Ba2 O6 Po1 Ti1 (#148) by r2SCANh => volume of the conventional unit cell (hexagonal axes) 439.5 Å³, number of formula units Z 3
rock-salt GeTe by rev-vdW-DF2 => volume of the conventional unit cell 224.1 Å³, number of formula units Z 4
Bi2 H1 La3 O3 Th1 (#25) by DFT-HSE06 => volume of the conventional unit cell (Z = 1) 217.3 Å³
Pb2 Se4 Sn1 Zn1 (#6) by DFT-r2SCAN => volume of the conventional unit cell 260.3 Å³, number of atoms in the cell 8
Bi2 S1 Te2 (#12) by SCAN+rVV10 => volume of the conventional unit cell (10 atoms) 316.1 Å³, volume per atom 31.61 Å³
Cl4 Te1 (#15) by vdW-DF2 => volume of the conventional unit cell 2535 Å³, number of formula units Z 16
Ca2 La1 Ni1 Sr1 (#123) by DFT-PBEsol => volume of the conventional unit cell (Z = 1) 173.3 Å³, volume per atom 34.65 Å³
Cd4STe3 (P3m1) by DFT-r2SCAN => volume of the conventional unit cell (8 atoms) 262.1 Å³